Calculated properties

Formula & Symmetry & Theory & Mean Bader basin volume (Ca) [Å³] & Mean Bader basin volume (Bi) [Å³] & Mean Bader basin volume (N) [Å³] & Mean Bader basin volume (O) [Å³] \\
\hline
CaBiO2(NO3) & Imm2 & r²SCAN+rVV10 & 14.4 & 19.5 & 6.2 & 15.1 \\